crystal  space group  functional  remark  result
Tl2ZnTiS4  C2/m  PBE  -  cell volume V 357.0 Å³; number of formula units Z 2; volume per atom 22.31 Å³
orthorhombic sodium manganese bromide (Na2MnBr4)  No. 65  r2SCAN+U  -  cell volume V 402.6 Å³; number of atoms in the cell 14; volume per atom 28.76 Å³
rhombohedral HgGaSbSe  No. 160  HSE06  -  cell volume (hexagonal axes) 349.4 Å³; number of atoms in the cell 12
trigonal Hg4SSeTe2  No. 156  Stillinger-Weber (force field)  -  cell volume (16 atoms) 478.7 Å³
BaZn  P63/mmc  r2SCAN+rVV10  -  cell volume V (Z = 4) 311.9 Å³
trigonal vanadium oxide (V2O)  No. 164  SevenNet-l3i5 (machine-learned potential)  doubtful: it relaxed to a cell whose proportions differ from the given one's by over 8%  cell volume (3 atoms) 38.51 Å³; volume per atom 12.84 Å³
trigonal MgSb2O6  No. 162  r2SCAN+rVV10  -  volume of the conventional unit cell 103.9 Å³; number of formula units Z 1
cubic titanium manganese rhodium germanide (TiMnRhGe)  No. 216  HISS  -  unit cell volume 206.7 Å³; number of formula units Z 4; volume per atom 12.92 Å³
rhombohedral calcium bismuth oxide (CaBi2O4)  No. 166  vdW-DF3-opt2  -  unit-cell volume (hexagonal axes, Z = 3) 388.2 Å³
Ge5Si3  P3m1  PET-OMAD-S (machine-learned potential)  -  volume of the conventional unit cell (8 atoms) 173.0 Å³
orthorhombic vanadium boride (V3B4)  No. 71  SOGGA11  -  volume of the conventional unit cell (14 atoms) 125.5 Å³
tetragonal zinc scandium zirconium nitride (ZnSc2ZrN4)  No. 82  vdW-DF3-opt1  -  cell volume V 222.6 Å³; number of atoms in the cell 16; volume per atom 13.91 Å³
Li2Ba2MoO6  R-3m  r²SCAN  -  unit cell volume (hexagonal axes) 439.2 Å³; number of atoms in the cell 33; volume per atom 13.31 Å³
ZrAgIn  F-43m  PBEsol  -  unit cell volume (12 atoms) 263.9 Å³
monoclinic lanthanum tungsten carbide (La2W2C3)  No. 12  PET-OMat-S (machine-learned potential)  -  volume of the unit cell (14 atoms) 231.8 Å³; volume per atom 16.55 Å³
hexagonal calcium cobalt copper boride (CaCo3CuB)  No. 191  PBEsol  -  unit-cell volume 146.8 Å³; number of atoms in the cell 12
orthorhombic SrGeO2  No. 59  r²SCAN  -  volume of the conventional unit cell 155.6 Å³; number of atoms in the cell 8; volume per atom 19.45 Å³
tetragonal B2NP  No. 115  PET-OMat-S (machine-learned potential)  -  cell volume V (Z = 1) 35.10 Å³
trigonal Sn2Ge5Si  No. 156  PBEsol  -  cell volume V 202.2 Å³; number of formula units Z 1
orthorhombic Mn4Zn3GaPb4 intermetallic  No. 38  HSE06  not the ground state  unit cell volume 510.3 Å³; number of atoms in the cell 24; volume per atom 21.26 Å³
tetragonal MgLa2Al intermetallic  No. 123  PBEsol  -  volume of the unit cell (Z = 1) 112.2 Å³
BaNi2Pb2O7  I4/mmm  r²SCAN  not the ground state  conventional cell volume 320.5 Å³; number of atoms in the cell 24
trigonal PtCu2 intermetallic  No. 164  PET-MAD-S 1.6 (machine-learned potential)  -  unit cell volume 78.28 Å³; number of atoms in the cell 6
tetragonal manganese silicide (Mn3Si)  No. 123  MACE-MPA-0 (machine-learned potential)  -  unit-cell volume (Z = 1) 43.57 Å³
BaAu2PbO4  C2/m  MACE-MPA-0 (machine-learned potential)  -  volume of the conventional unit cell (16 atoms) 321.7 Å³
rhombohedral lead bismuth tin oxide (PbBi2SnO6)  No. 146  r²SCAN  -  cell volume (hexagonal axes, 30 atoms) 471.8 Å³; volume per atom 15.73 Å³
Sc2Zr4N3  P42/mnm  r²SCAN  -  conventional cell volume 286.9 Å³; number of atoms in the cell 18
fcc Ti  -  GFN1-xTB (tight binding)  -  conventional cell volume (4 atoms) 73.48 Å³
(NH4)2ReF6  P-3m1  r2SCAN+rVV10  -  conventional cell volume (17 atoms) 141.4 Å³
trigonal Na3BrF2  No. 164  HSE06  -  conventional cell volume 100.9 Å³; number of atoms in the cell 6; volume per atom 16.82 Å³
CTe2  P63/mmc  r2SCAN+rVV10  -  unit cell volume 124.7 Å³; number of atoms in the cell 6
trigonal barium lanthanum oxide (BaLa2O2)  No. 156  r²SCAN  -  volume of the conventional unit cell (5 atoms) 120.9 Å³